compound; symmetry; theory; volume of the conventional unit cell [Å³]; number of atoms in the cell
monoclinic K2AlInO4; P2/m, no. 10; LDA; 99.41; 8